| Crystal | Space group | Method | Percentage change in lattice constant a for a volume change of 1% | Percentage b-axis strain at 1% volumetric strain | % change in c per 1% change in cell volume |
|---|---|---|---|---|---|
| orthorhombic O3 Sc1 V1 | Pnma, No. 62 | r2SCAN+U | 0.18 | 0.57 | 0.25 |
| SiO2 | Ibam | r2SCAN | 0.61 | 0.29 | 0.10 |